DFT results

MgLi2SiS4 in No. 121 was studied in r2SCAN meta-GGA, where its unit cell volume equals 321.6 Å³ and its number of atoms in the cell equals 16.
Within PET-OMat-S (machine-learned potential), MgZr3 in No. 25 is found to have a unit cell volume (Z = 1) of 91.18 Å³.
BaPd5Sb4 in No. 82 was studied in DFT (PBEsol), where its unit cell volume equals 465.4 Å³, its number of formula units Z equals 2 and its volume per atom equals 23.27 Å³.
TiTa3N6 in No. 22 was studied in r2SCAN meta-GGA, where its unit cell volume (Z = 8) equals 944.8 Å³.
Within DFT (PBEsol), YHf2N3 in No. 164 is found to have a unit cell volume (6 atoms) of 73.14 Å³ and a volume per atom of 12.19 Å³.
Within WC, AgGaS2 in R3m is found to have a unit cell volume (hexagonal axes) of 224.9 Å³ and a number of formula units Z of 3.
Within PET-OMAD-S (machine-learned potential), MgAg4Cd2Sn in No. 166 is found to have a unit cell volume (hexagonal axes) of 448.4 Å³ and a number of formula units Z of 3.
Within HSE12, Li2CdIn in F-43m is found to have a unit cell volume (Z = 4) of 306.3 Å³.
Within PET-OMat-S (machine-learned potential), In2AlGa2As4Bi in No. 20 is found to have a unit cell volume (Z = 4) of 1117 Å³ and a volume per atom of 27.92 Å³.
Within DFT (PBEsol), Li3VS3Se in R3m (remark: doubtful: two programs disagree under PBEsol) is found to have a unit cell volume (hexagonal axes, Z = 3) of 626.8 Å³.
Within r2SCAN meta-GGA, KCoO2 in Pna21 is found to have a unit cell volume of 241.8 Å³ and a number of formula units Z of 4.
Within r2SCAN meta-GGA, RbGaSi3As4 in No. 8 is found to have a unit cell volume of 491.8 Å³ and a number of atoms in the cell of 18.
Within r2SCAN+D3(BJ), ZrTiTe4 in P2/m is found to have a unit cell volume of 173.0 Å³ and a number of formula units Z of 1.
PdSnS in P213 was studied in DFT (PBEsol), where its unit cell volume (12 atoms) equals 227.9 Å³.
Within r2SCAN meta-GGA, n = 2 Ruddlesden–Popper Sr3Ti2O7 is found to have a unit cell volume (24 atoms) of 309.6 Å³.
NbCdI4 in No. 12 was studied in r2SCAN+rVV10, where its unit cell volume (12 atoms) equals 403.1 Å³ and its volume per atom equals 33.60 Å³.
Mg2Zn2Se3Te in R3m was studied in DFT (PBEsol), where its unit cell volume (hexagonal axes) equals 615.3 Å³ and its number of formula units Z equals 3.
Within r2SCAN meta-GGA, Pb3MgS4 in P4/mmm is found to have a unit cell volume (8 atoms) of 198.9 Å³.
Within GFN1-xTB (tight binding), HfSi3C4 in No. 160 is found to have a unit cell volume (hexagonal axes, 24 atoms) of 300.2 Å³ and a volume per atom of 12.51 Å³.
Within MACE-MPA-0 (machine-learned potential), ZrTi2Re8Al in No. 156 is found to have a unit cell volume of 198.7 Å³ and a number of atoms in the cell of 12.
Within DFT (PBEsol), IrCo2Ga3 in P4/mmm is found to have a unit cell volume of 73.54 Å³ and a number of formula units Z of 1.
Within DFT (PBEsol), Li2PdGa in No. 216 is found to have a unit cell volume (16 atoms) of 217.1 Å³.
Within DFT (PBEsol), BAl2N3 in No. 156 is found to have a unit cell volume (6 atoms) of 53.89 Å³.
Within r2SCAN+rVV10, Na3Ti6NbO16 in P21/m is found to have a unit cell volume (Z = 2) of 693.7 Å³.